{"formula": "WRuO5", "sg": "No. 38", "case": "under biaxial strain of +0.75% in the (100) plane", "xc": "PBEsol+DMFT", "electronic heat capacity coefficient [mJ/(mol K²)]": 5.845}
{"formula": "Al2PtTi6", "sg": "No. 189", "case": "lattice parameters set to Hf6PtAl2 values", "xc": "PBEsol+DMFT", "electronic heat capacity coefficient [mJ/(mol K²)]": 32.796}